DFT results

With GW (G₀W₀@r²SCAN), we obtain for TaTl2SBr5 (I4mm, No. 107) a theoretical direct band gap of 3.354 eV. When Ni2B (I4/mcm) is measured, the band gap is 0 eV (metallic, no gap). Calculations on Ni2B (Fm-3m) with r2SCAN meta-GGA yield a theoretical energy gap of 0.00 eV. With r2SCAN meta-GGA, we obtain for AlZn2Sr6 (Immm, No. 71) a logarithmic derivative of the magnetic moment with respect to volume of 0.12. With r2SCAN meta-GGA, we obtain for TlSb4F13 (I-4) a Fröhlich polaron constant α of conduction electrons of 9.01, an αh of 19.5 and an effective LO phonon energy ħω_LO of 28 meV.